TlBiFe₂O₅ (P4/mmm, No. 123); DFT-r2SCAN; magnetisation μ_0M computed with the r²SCAN functional 0.00 T